| Compound | Symmetry | Functional | Result |
|---|---|---|---|
| ordered Ba0.5Ca0.5O | #62 | r²SCAN | conduction-band Fröhlich electron–phonon coupling constant 2.89; stabilisation energy of the electron polaron 160 meV; polaronic electron mass 1.4 mₑ; hole Fröhlich coupling constant 4.46; h⁺ polaron binding energy 251 meV; effective longitudinal optical phonon frequency 53 meV |
| monoclinic LaCuMgTe$_{3}$ | P2$_{1}$/m | r²SCAN+rVV10 and r²SCAN | conduction-band Fröhlich electron–phonon coupling constant 0.888; stabilisation energy of the electron polaron 20 meV; polaronic electron mass 0.49 mₑ; hole Fröhlich coupling constant 1.22; h⁺ polaron binding energy 27 meV; hole effective mass including the polaron correction 0.80 mₑ |